Computed values

compound & space group & theory & remark & peak directionally averaged thermoelectric power factor for holes, predicted by a model fit to full matrix elements [μW/(cm K²)] \\
\hline
Al$_{3}$AgAs$_{2}$Te$_{2}$ & P$\bar{4}$m2, no. 115 & a model fitted to full electron-phonon transport (PBEsol, on bands fitted to HSE06's, with spin-orbit coupling) & not converged & 16 \\